Within PET-OMAD-S (machine-learned potential), ZnLi in Fd-3m is found to have a cell volume of 221.9 Å³ and a number of atoms in the cell of 16.
Within r2SCAN+rVV10, GaLa3O in Pm-3m is found to have a unit cell volume (Z = 1) of 124.0 Å³ and a volume per atom of 24.80 Å³.
BiY3O7 in Cmcm was studied in HSE, where its unit cell volume equals 602.8 Å³ and its number of formula units Z equals 4.
K4V2S7 in C2/m was studied in r2SCAN+rVV10, where its unit cell volume equals 730.6 Å³ and its number of formula units Z equals 2.